Simulation summary

Ga$_{4}$GeSb$_{2}$Se in I-42m; G₀W₀@HSE06 with spin-orbit coupling; E$_{inv}$ (G0W0, negative for inverted bands): 0.74 eV; energy margin of the topological classification (G0W0): 0.74 eV; lasting inversion energy from one-shot GW: 0.74 eV
half-Heusler HfIrBi; G₀W₀@HSE06 with spin-orbit coupling; E$_{inv}$ (G0W0, negative for inverted bands): 0.03 eV; energy margin of the topological classification (G0W0): 0.03 eV